Simulation summary

Q: What does r²SCAN+U and HSE06 give for mikasaite (ferric sulfate)?
A: The strongest infrared line is 1090 cm-1, the strongest infrared line's intensity is 6905 km/mol, the total infrared intensity is 19165 km/mol and the highest polar longitudinal frequency is 1276 cm-1.

Task: estimate the DFT-r2SCAN result for KMoO2(PO4) (space group Fddd).
Answer: strongest infrared line 894 cm-1, strongest infrared line's intensity 1613 km/mol, total infrared intensity 7801 km/mol and highest polar longitudinal frequency 1202 cm-1

Task: estimate the r²SCAN+rVV10 and r²SCAN result for Y5AgSe8 (space group No. 216).
Answer: strongest infrared line 215 cm-1, strongest infrared line's intensity 1339 km/mol, total infrared intensity 3931 km/mol and highest polar longitudinal frequency 252 cm-1

Task: estimate the r²SCAN and HSE06 result for Sr6MnN5 (space group No. 193).
Answer: strongest infrared line 668 cm-1, strongest infrared line's intensity 3135 km/mol, total infrared intensity 9653 km/mol and highest polar longitudinal frequency 721 cm-1

Q: What does DFT-r2SCAN give for Mg2CdS3 (space group No. 43)?
A: The strongest infrared line is 347 cm-1, the strongest infrared line's intensity is 321 km/mol, the total infrared intensity is 2065 km/mol and the highest polar longitudinal frequency is 407 cm-1.

Q: What does PBEsol+U give for EuMg2Sb2 (space group P-3m1)?
A: The strongest infrared line is 219 cm-1, the strongest infrared line's intensity is 806 km/mol, the total infrared intensity is 1410 km/mol and the highest polar longitudinal frequency is 253 cm-1.

Q: What does DFT-r2SCAN give for Hf3Pd4Bi2Sb2 (space group No. 121)?
A: The strongest infrared line is 178 cm-1, the strongest infrared line's intensity is 580 km/mol, the total infrared intensity is 1330 km/mol and the highest polar longitudinal frequency is 197 cm-1.

Task: estimate the DFT-r2SCAN result for β-calcium borohydride (space group No. 84).
Answer: strongest infrared line 2440 cm-1, strongest infrared line's intensity 980 km/mol, total infrared intensity 3879 km/mol and highest polar longitudinal frequency 2477 cm-1

Task: estimate the DFT-r2SCAN result for La3PdGa5O14 (space group P321).
Answer: strongest infrared line 652 cm-1, strongest infrared line's intensity 1614 km/mol, total infrared intensity 15633 km/mol and highest polar longitudinal frequency 755 cm-1

Task: estimate the r²SCAN and HSE06 result for MgGeIrO6 (space group P-31c).
Answer: strongest infrared line 519 cm-1, strongest infrared line's intensity 4028 km/mol, total infrared intensity 9161 km/mol and highest polar longitudinal frequency 720 cm-1

Task: estimate the r²SCAN+rVV10 and r²SCAN result for Ba2LaGaSe5 (space group No. 2).
Answer: strongest infrared line 138 cm-1, strongest infrared line's intensity 368 km/mol, total infrared intensity 1834 km/mol and highest polar longitudinal frequency 280 cm-1

Task: estimate the r²SCAN and HSE06 result for MgPd2F8 (space group No. 12).
Answer: strongest infrared line 563 cm-1, strongest infrared line's intensity 783 km/mol, total infrared intensity 3210 km/mol and highest polar longitudinal frequency 667 cm-1

Q: What does r²SCAN+U and HSE06 give for Cu2NiSiO5 (space group No. 12)?
A: The strongest infrared line is 946 cm-1, the strongest infrared line's intensity is 844 km/mol, the total infrared intensity is 5166 km/mol and the highest polar longitudinal frequency is 1017 cm-1.

Q: What does DFT-r2SCAN give for glaserite tripotassium sodium disulfate?
A: The strongest infrared line is 1087 cm-1, the strongest infrared line's intensity is 2850 km/mol, the total infrared intensity is 5765 km/mol and the highest polar longitudinal frequency is 1245 cm-1.

Task: estimate the DFT-r2SCAN result for ZnSnP2O7 (space group No. 2).
Answer: strongest infrared line 902 cm-1, strongest infrared line's intensity 1656 km/mol, total infrared intensity 8723 km/mol and highest polar longitudinal frequency 1229 cm-1

Q: What does DFT-r2SCAN give for LiCaN (space group No. 62)?
A: The strongest infrared line is 424 cm-1, the strongest infrared line's intensity is 576 km/mol, the total infrared intensity is 2190 km/mol and the highest polar longitudinal frequency is 591 cm-1.

Task: estimate the DFT-r2SCAN result for K2PtF6 (space group P-3m1).
Answer: strongest infrared line 565 cm-1, strongest infrared line's intensity 679 km/mol, total infrared intensity 1327 km/mol and highest polar longitudinal frequency 614 cm-1

Q: What does DFT-r2SCAN give for BaMg(CO3)2 (space group R-3c)?
A: The strongest infrared line is 1447 cm-1, the strongest infrared line's intensity is 5029 km/mol, the total infrared intensity is 7009 km/mol and the highest polar longitudinal frequency is 1575 cm-1.

Task: estimate the r²SCAN+U and HSE06 result for CaCo2F6 (space group No. 162).
Answer: strongest infrared line 368 cm-1, strongest infrared line's intensity 1173 km/mol, total infrared intensity 2120 km/mol and highest polar longitudinal frequency 514 cm-1

Task: estimate the r²SCAN+rVV10 and r²SCAN result for tellurium dioxide (space group No. 62).
Answer: strongest infrared line 94 cm-1, strongest infrared line's intensity 1378 km/mol, total infrared intensity 3284 km/mol and highest polar longitudinal frequency 807 cm-1